Computed values

compound  symmetry  functional  result
ordered Si0.5Sn0.5  No. 8  PET-OMAD-S (machine-learned potential)  cell volume (16 atoms) 427.7 Å³
ZnAg3Y4  No. 123  r²SCAN  volume of the unit cell (8 atoms) 187.9 Å³; volume per atom 23.49 Å³
InHgBa  No. 12  PBEsol  unit cell volume 366.9 Å³; number of atoms in the cell 12
Pd3CdMgSi  No. 160  r²SCAN  unit-cell volume (hexagonal axes, Z = 3) 291.0 Å³
Al4AgRhY2  No. 38  r²SCAN  cell volume 307.7 Å³; number of formula units Z 2
AlZn2LiO4  No. 121  r2SCAN+D3(BJ)  unit cell volume 172.3 Å³; number of formula units Z 2
BeAg2SnS4  I-4  optB88-vdW  volume of the conventional unit cell 343.9 Å³; number of atoms in the cell 16; volume per atom 21.49 Å³
Cu3RuY4  No. 123  LDA  conventional cell volume (8 atoms) 151.2 Å³
ordered Si0.5Ge0.5  No. 13  PET-MAD-S 1.6 (machine-learned potential)  conventional cell volume (4 atoms) 67.54 Å³
D019 Fe3Ge  P63/mmc  r²SCAN  unit cell volume 98.00 Å³; number of formula units Z 2
Ag2BaSiSe2Te2  No. 42  SOGGA  unit cell volume 874.3 Å³; number of atoms in the cell 32
InN  -  r²SCAN  volume of the unit cell (Z = 2) 62.37 Å³
Sc2Bi2STe5  No. 160  r2SCAN+rVV10  volume of the conventional unit cell (hexagonal axes, 30 atoms) 925.5 Å³
ZnNa2Cl4  No. 65  r2SCAN+D3(BJ)  unit cell volume 320.7 Å³; number of formula units Z 2
Sc3CrS6  R-3  r²SCAN  unit cell volume (hexagonal axes, Z = 3) 605.7 Å³; volume per atom 20.19 Å³
ZnPbSeTe  No. 160  MACE-MPA-0 (machine-learned potential)  unit cell volume (hexagonal axes) 368.7 Å³; number of formula units Z 3; volume per atom 30.73 Å³
Ga3Ni6NbHf2  No. 71  PBEsol  cell volume (Z = 2) 319.7 Å³
Ni10CuPd  P-6m2  PBEsol  conventional cell volume (12 atoms) 131.3 Å³
Cs3BiBr6  P21/c  r2SCAN+rVV10  unit cell volume 854.8 Å³; number of atoms in the cell 20
ordered Hf0.75Ti0.25P  No. 156  rev-vdW-DF2  volume of the conventional unit cell 138.1 Å³; number of atoms in the cell 8; volume per atom 17.26 Å³
orthorhombic GaLaO3  No. 62  PBEsol  unit cell volume (Z = 4) 235.4 Å³; volume per atom 11.77 Å³
double perovskite MnCuLa2O6  -  r²SCAN  volume of the conventional unit cell 234.6 Å³; number of atoms in the cell 20; volume per atom 11.73 Å³
AlGaSe3  No. 160  r2SCAN+rVV10  volume of the unit cell (hexagonal axes, Z = 3) 342.6 Å³
TmTbNa2Se4  No. 10  r2SCAN+rVV10  cell volume V (Z = 1) 198.4 Å³